First-principles data

crystal & functional & remark & refractive index at 1550 nm \\
\hline
amorphous Ge22Sb20Te33Se25 & r2SCAN with HSE06's shift & a learned potential made the glass & 3.982 \\
a-Ge21Sb23Te56 & r2SCAN with HSE06's shift & a learned potential made the glass & 5.130 \\
amorphous Ge11In11Te78 & r2SCAN with HSE06's shift & a learned potential made the glass & 4.467 \\
a-Ge47Se53 & r2SCAN with HSE06's shift & a learned potential made the glass & 3.315 \\
a-Ge39Se61 & r2SCAN with HSE06's shift & a learned potential made the glass & 2.813 \\
a-As26Ge28Sb15Se31 & r2SCAN with HSE06's shift & a learned potential made the glass & 4.118 \\